PrRu₂In₂B (space group P4/mmm) by PBE (remark: 4f moments left out) => magnetic moment 0.00 μB per formula unit